r2SCAN meta-GGA run on Ca2Mn2Ni15 [R-3m] finished: ΔE_hull = 34 meV per atom, cohesive energy = 4.33 eV per atom, N(EF) = 0.94 per eV per atom, γ_band = 42.2 mJ/(mol K²), calculated density = 7.37 g cm⁻³
r2SCAN meta-GGA run on CsZn4As3 [P4/mmm] finished: isochoric molar heat capacity at 50 K = 92.8 J/(mol K), isochoric molar heat capacity at 100 K = 152.8 J/(mol K), isochoric molar heat capacity at 200 K = 184.8 J/(mol K), isochoric molar heat capacity at 298 K = 192.8 J/(mol K), isochoric molar heat capacity at 600 K = 197.6 J/(mol K), isochoric molar heat capacity at 1000 K = 199.2 J/(mol K)
PBEsol+DMFT run on ordered Hf₀.₈Ti₀.₂C [I4/m] finished: electronic specific heat coefficient = 0.646 mJ/(mol K²)
a learned potential, harmonic, at constant volume, without any electrons' part, on a structure that the potential relaxed and DFT didn't run on YNiTiS₅ [P3] finished: harmonic vibrational heat capacity at T = 298 K using a machine-learning force field (MLFF) = 177.6 J/(mol K)